First-principles data

* La3Rh9Sn3Si2 (space group No. 189): r2SCAN meta-GGA electronic density of states N(EF) with SO coupling 0.20 per eV per atom
* Ti3Au4C2 (space group No. 164): r2SCAN meta-GGA total magnetic moment per atom 0.00 μB per atom
* Fe7Ni3 (space group No. 12), +1% [001] uniaxial strain: r2SCAN meta-GGA total magnetic moment per atom 2.11 μB per atom [experimental value: unstrained Fe0.7Ni0.3 (alloy): saturation moment per atom = 2.272 μB (2 K, mean moment, mainly bcc with minor fcc before annealing)]
* Ta2Mo2S7Te (space group No. 156), +0.5% [1-100] uniaxial strain: HSE06+D3(BJ) calculated band gap 0.00 eV
* LiYbCd (space group No. 187), -4.5% [11-20] uniaxial strain: rMS-RPBEl electronic density of states near the Fermi level (within about 0.2 eV) 0.670 states/eV per atom
* CaSc2HfTe6 (space group No. 12): r2SCAN+rVV10 E_f -1.36 eV atom⁻¹
* CaC6 (space group No. 166): r2SCAN meta-GGA relative spread of the superconducting gap over the Fermi surface (r2SCAN, with any SOC correction) 62 %, clean-limit London penetration depth (r2SCAN, with any spin-orbit correction) 44 nm, ξ0 (clean limit, r2SCAN + any SOC correction) 47 nm, λ⟨ω²⟩ (r2SCAN, with any SOC correction) 4554 meV², r2SCAN logarithmically averaged phonon energy ħω_log, with the spin-orbit coupling correction if any 31.8 meV
* Aurivillius-phase SrBi2Ta2O9 (space group Cmc21), electrons: HSE06 + SOC Seebeck coefficient S at T = 900 K and doping concentration 1e+18 cm⁻³ -626 uV/K, Seebeck coefficient S at T = 900 K and doping concentration 1e+19 cm⁻³ -429 uV/K, Seebeck coefficient S at T = 900 K and doping concentration 1e+20 cm⁻³ -238 uV/K, Seebeck coefficient S at T = 900 K and doping concentration 1e+21 cm⁻³ -91 uV/K
* GaAl3O6 (space group No. 2): r2SCAN meta-GGA E_f -2.99 eV atom⁻¹
* Ti2Pd2InBi (space group No. 122): r2SCAN + SOC spin-orbit-induced spin splitting in the valence band 0.00 meV, energy separation of the spin-split conduction bands 20 meV, SOC-induced spin-splitting parameter α (conduction band) 0.32 eV Å
* PbUV2O9 (space group No. 14): r2SCAN meta-GGA hull distance 0.0 meV per atom, cohesive energy 5.94 eV atom⁻¹, D_calc 5.81 g/cm³, E_form (SOC) -2.599 eV atom⁻¹ [experimental value: density = 5.82 g/cm³]
* B1 GaN: HSE06 hybrid DFT calculated Eg^dir 4.14 eV [experimental value: GaN (wurtzite, P63mc): band gap = 3.3 eV]